According to DFT-r2SCAN, NbZnGa2 (space group P4/mmm) has a volume of the conventional unit cell (4 atoms) of 61.32 Å³.

At the DFT-r2SCAN level, F6MoRh (space group #225) shows a volume of the conventional unit cell of 572.5 Å³ and a number of formula units Z of 4.